Computed values

cubic potassium hexabromotitanate (Fm-3m, #225) was studied in r²SCAN+rVV10, where its unit cell volume (Z = 4) equals 1085 Å³.

orthorhombic Y5Co5Al (Cmcm, #63) was studied in DFT (r2SCAN), where its unit cell volume equals 878.2 Å³ and its number of atoms in the cell equals 44.